Computed values

the Boltzmann equation for a metal (on r²SCAN's electron-phonon coupling, with PBEsol's spin-orbit correction) predicts that orthorhombic Cu2Ir4B3 (space group Amm2) has a r2SCAN electron mean free path at 300 K, including any spin-orbit correction of 12.9 nm, a phonon contribution to the electrical resistivity at 300 K at the r2SCAN level, with any spin-orbit coupling (SOC) correction included of 10.22 μΩ-cm, an electrical resistivity of a square nanowire 8 nm wide at 300 K (r2SCAN, with any SOC correction) of 15.2 μΩ-cm, a τ_Drude(300 K) of 18.9 fs, a ratio of worst-direction to best-direction resistivity in r2SCAN, after any SOC correction of 4.99 and a r2SCAN electron-phonon resistivity at 300 K in the lowest-resistivity direction, including any SOC correction of 7.05 μΩ-cm. phonons alone in r²SCAN, at 300 K predicts that rhombohedral NbTiC2 (space group R-3m) has a r2SCAN electron mean free path at 300 K, including any spin-orbit correction of 5.6 nm and a phonon contribution to the electrical resistivity at 300 K at the r2SCAN level, with any spin-orbit coupling (SOC) correction included of 18.84 μΩ-cm. phonons alone in r²SCAN, at 300 K gives hexagonal AlNi2Ca (space group P6_3/mmc) a r2SCAN electron mean free path at 300 K, including any spin-orbit correction of 9.1 nm and a resistivity due to electron-phonon scattering at 300 K of 10.93 μΩ-cm.